Computed values

Crystal & Functional & Remark & Valence offset (film less substrate) [eV] & Conduction offset (film less substrate) [eV] \\
\hline
AgAlSe2(103)/AgInSe2(103) heterostructure & HSE & not checked against measurements & -0.36 & 1.06 \\